Calculated properties

| compound | space group | system | functional | remark | result | lab value |
|---|---|---|---|---|---|---|
| cubic PdSnTe | P2$_1$3 | - | r²SCAN | - | atomic volume 23.6 Å³ per atom | - |
| tetragonal Au$_2$Cu$_3$(101) surface | I4/mmm | t$_{film}$ = 9.0 Å | rMS-RPBEl | doubtful: it includes the strain energy of another functional's geometry | surface energy γ 1.35 J/m² | Cu0.6Au0.4 (alloy): mean surface energy 0.93 J/m² (1123 K) |
| orthorhombic CaAlO(BO$_3$) | Ccc2 | 300 K | r²SCAN | - | median mean free path (MFP) of heat-conducting phonons 25 nm; median group velocity v$_g$ of the heat carriers 3.4 km s⁻¹; median relaxation time of heat-carrying phonons 6.7 ps | - |
| hexagonal Nb$_2$V$_3$Fe | P6$_3$/mmc | - | r²SCAN | - | saturation magnetisation μ_0M_s 0.11 T; spin polarisation P(E$_F$) 30 % | - |
| orthorhombic Mg$_2$SiO$_4$ | Cmc2$_1$ | Mg-on-Si antisite (Mg$_{\mathrm{Si}}$), defect formation energy minimized over growth conditions | r2SCAN with HSE06 band edges | further charges may be stable | E$_{form}$ at the VBM (q = -1) 3.27 eV; E$_{form}$ at the VBM (q = -2) 5.44 eV | - |
| orthorhombic ScTi$_{14}$Re$_5$OsB$_{18}$ | Amm2 | - | r²SCAN | - | r2SCAN work of adhesion to Cu(111) 3.58 J/m²; W$_{ad}$/W$_{coh}$ with Cu(111) (r2SCAN) 1.14 | - |
| Sn5PbTe6 | P-31m | - | LAK | - | atomic volume 36.0 Å³ per atom | - |
| monoclinic MgPtAu$_2$O$_4$ | P2/m | - | r²SCAN | - | elastic stiffness C11 187 GPa; elastic stiffness C12 79.7 GPa; elastic stiffness C13 133 GPa; elastic stiffness C22 237 GPa; elastic stiffness C23 123 GPa; elastic stiffness C33 394 GPa | - |